Calculated properties

| Compound | Symmetry | Case | Method | Remark | Result |
|---|---|---|---|---|---|
| B2 RuSi | - | - | LAK | - | density of states N(E) averaged over approximately EF ± 0.2 eV 0.107 states/eV per atom |
| V2Ni6O9 | #162 | - | PBE0 | the magnetic order is undecided | magnetization M 0.24 μ_B/atom |
| NbCoNaSe3 | #11 | - | r²SCAN | - | energy above the convex hull 17 meV/atom; crystal binding energy relative to isolated atoms 4.20 eV atom⁻¹; calculated density 5.45 g/cc |
| ordered IrSn0.5Si0.5 | #59 | - | r²SCAN | - | electron occupation of the 3p subshell per silicon atom 2.6; occupied Si 3p band center relative to the Fermi level -5.00 eV |
| InMoHf2 | #123 | at 2 GPa | HSE06 | - | volume 19.8 Å³/atom |
| Pu3TlK2O12 | #166 | - | r²SCAN | - | energy above the convex hull 88 meV/atom; crystal binding energy relative to isolated atoms 4.88 eV atom⁻¹; calculated density 6.42 g/cc; spin-orbit-corrected formation energy per atom -2.311 eV atom⁻¹ |
| Al4RuLaSi2 | #123 | - | r²SCAN | - | avg. Bader charge (La) 1.44 e; avg. Bader charge (Ru) -4.50 e; avg. Bader charge (Al) 1.70 e; avg. Bader charge (Si) -1.88 e |
| Cr2GeC | #166 | - | r²SCAN | - | small-sphere absorption in water over the 400–700 nm range 13 μm²/μm³; small-sphere absorption in water over the 700–1350 nm range 3.7 μm²/μm³ |